First-principles data

Within PBEsol's bands and phonons, by Fröhlich's formula, ZnLi₂TeSe (R3m) is found to have a dimensionless Fröhlich electron–phonon coupling for the carrier type with the stronger coupling of 0.9.